1. BaPSb2 (#12): HSE06 calculated least direct gap 0.81 eV, calculated band gap with spin-orbit coupling 0.26 eV, calculated least direct gap with spin-orbit coupling 0.79 eV